DFT results

CuZn(SeO3)2 in P21/c
functional: r2SCAN meta-GGA
net magnetization: 0.10 μB per atom

CoAuNa$_{2}$O$_{4}$ in Pm, No. 6, (100) in-plane biaxial strain of +1%
functional: GGA-PBEsol
net magnetization: 0.00 μB per atom

Hf$_{4}$LiTe$_{8}$ in C2/m, No. 12
functional: r2SCAN meta-GGA
net magnetization: 0.00 μB per atom

CoCeGe$_{2}$ in Cmcm, No. 63
functional: r2SCAN meta-GGA
net magnetization: 0.00 μB per atom

PuVO5 in C2/c
functional: r2SCAN+U
net magnetization: 0.43 μB per atom

TiHf$_{2}$KN$_{4}$ in Pm, No. 6
functional: GGA-PBEsol
net magnetization: 0.00 μB per atom

MnB(001) surface in Cmcm, No. 63, t$_{film}$ = 4.4 Å
functional: r2SCAN meta-GGA
net magnetization: 1.21 μB per atom

Y4CoCu3 in P4/mmm
functional: r2SCAN meta-GGA
net magnetization: 0.11 μB per atom

Nb$_{6}$BiS$_{8}$ in P-3, No. 147
functional: r2SCAN meta-GGA
net magnetization: 0.00 μB per atom

Mo6RuGa in Pm-3
functional: r2SCAN meta-GGA
net magnetization: 0.13 μB per atom

LuCuIn in P-62m
functional: r2SCAN+rVV10
net magnetization: 0.00 μB per atom

BeHg$_{26}$S$_{27}$ in F-43m, No. 216
functional: HSEsol
net magnetization: 0.00 μB per atom